DFT results

DFT-PBE gives monoclinic NiS2 (C2/m) a cell volume V of 292.6 Å³ and a number of atoms in the cell of 12.
r2SCAN+rVV10 predicts that hexagonal InSiPS (P63mc) has a cell volume V (8 atoms) of 184.9 Å³.